InCa3 in Fm-3m
functional: DFT (LDA)
unit cell volume (Z = 4): 470.3 Å³